At the GFN1-xTB (tight binding) level, SnSi5 [Amm2] shows a unit-cell volume of 560.4 Å³, a number of formula units Z of 4 and a volume per atom of 23.35 Å³. At the r2SCAN+rVV10 level, LiThNF2 [I41/amd] shows a volume of the conventional unit cell (Z = 8) of 526.4 Å³. At the HSE06 level, ScCu5Sb [P4/mmm] shows a volume of the unit cell of 113.4 Å³ and a number of formula units Z of 1. At the revTPSS level, Pd2Al [Pnma] shows a conventional cell volume of 169.9 Å³ and a number of formula units Z of 4.